Computed values

ML MoS$_{2}$ in contact with TaN(100) was studied in r2SCAN+rVV10, where its vertical distance between the monolayer and the surface equals 2.668 angstrom, its contact work function equals 3.139 eV and its vacuum level shift on adding the 2D layer equals 1.419 eV.